Simulation summary

We ran DFT-r2SCAN on trigonal In6P5Sb (P3m1) and found that its unit cell volume is 326.7 Å³ and its number of formula units Z is 1.
When monoclinic GaRbCl3 (P2_1/c) is calculated with r²SCAN+rVV10, the unit cell volume (Z = 4) is 617.0 Å³ and the volume per atom is 30.85 Å³.
When CoIrNiAl (Pmmm) is calculated with MS-B86bl, the unit cell volume (Z = 1) is 49.14 Å³.
We ran DFT-PBEsol on tetragonal PbSrBa (P4/nmm) and found that its unit cell volume (Z = 2) is 250.5 Å³.
When TaCoAg (Cmcm) is calculated with PET-MAD-S 1.6 (machine-learned potential), the unit cell volume is 180.0 Å³ and the number of atoms in the cell is 12.
When rhombohedral ZnGeS2 (R-3m) is calculated with PET-OMat-S (machine-learned potential), the unit cell volume (hexagonal axes) is 220.4 Å³ and the number of atoms in the cell is 12.
We ran LAK on cubic Mo2TiNb (Fm-3m) and found that its unit cell volume (16 atoms) is 271.6 Å³.
We ran DFT-PBEsol on Cr2Te3 (R-3) and found that its unit cell volume (hexagonal axes, 30 atoms) is 710.9 Å³ and its volume per atom is 23.70 Å³.